A neutral missing oxygen atom in SO3 in #14 (in the oxygen-rich limit, 4e position at fractional coordinates 0.29, 0.2, 0.44) was studied in r2SCAN+rVV10, where its formation energy E_f equals 1.77 eV.
Within r2SCAN, a neutral missing gallium atom (site 6 of 8) in ordered GaP0.375As0.625 in #8 (32-atom supercell, elemental reference states) (remark: doubtful) is found to have a formation energy E_f of 3.54 eV.
Within r2SCAN, a neutral missing vanadium atom (8-fold site) in V5P3N in #193 (36-atom supercell, elemental reference states) is found to have a formation energy E_f of 0.57 eV.
A neutral scandium antisite on the gallium site in ScCoNiGa in #216 (32-atom supercell, elemental reference states) was studied in HSE06 (remark: doubtful: it includes the strain energy of another functional's geometry), where its formation energy E_f equals 1.18 eV.
Within r2SCAN, a neutral Mg vacancy in Y3Mg7Ru in P63/mmc (site 6h at 0.77 0.55 0.25, Mg-rich) is found to have a formation energy E_f of 0.94 eV.
Within r2SCAN+U, a neutral missing vanadium atom in α-VO(TeO3) (V-rich) is found to have a formation energy E_f of 7.29 eV.
A neutral missing hafnium atom in Hf3Ni3Pt9In in #187 (Hf-rich) was studied in r2SCAN, where its formation energy E_f equals 5.06 eV.
A neutral Ba vacancy in BaInAlTe4 in P4/nbm (Ba-rich) was studied in r2SCAN+rVV10, where its formation energy E_f equals 6.80 eV.
A neutral missing sodium atom in Na2LiRhH6 in #225 (40-atom supercell, elemental reference states) was studied in r2SCAN, where its formation energy E_f equals 4.16 eV.
Within PBEsol, a neutral cesium antisite on the potassium site (next to 3 Bi, 3 Cs and 3 Rb) in CsRb3K2Bi2 in #156 (32-atom supercell, elemental reference states) is found to have a formation energy E_f of 0.16 eV.
The neutral vacancy in rhombohedral Bi in #166 (Bi-rich) was studied in r2SCAN+rVV10, where its formation energy E_f equals 1.54 eV. In the lab, Bi (rhombohedral, R-3m) shows a vacancy formation energy of 0.35 eV.
A neutral antimony self-interstitial in Ti2SbS in #160 (52-atom supercell, elemental reference states) was studied in r2SCAN, where its formation energy E_f equals 5.80 eV.
A neutral Sb interstitial in Sn3Sb4 in P-43m (28-atom cell, Sb-rich) was studied in PBEsol, where its formation energy E_f equals 0.90 eV.
Within rev-vdW-DF2, a neutral missing nickel atom (site 2 of 3) in RuCo2Ni3Al6 in #107 (24-atom supercell, elemental reference states) (remark: doubtful: it includes the strain energy of another functional's geometry) is found to have a formation energy E_f of 1.53 eV.
Within PBEsol, a neutral missing gallium atom (site 4 of 7) in Ga7AlAs7Sb in #160 (48-atom supercell, elemental reference states) is found to have a formation energy E_f of 3.11 eV.
A neutral gold antisite on the nickel site in Ni4AuGa3 in #123 (32-atom supercell, elemental reference states) was studied in r2SCAN, where its formation energy E_f equals 1.12 eV.